Computed values

With hybrid DFT (HSE06), we obtain for Ca₂In (I4/mmm) (remark: doubtful: it includes the strain energy of another functional's geometry) an energy relative to the P-62m phase of 55.36 meV/atom.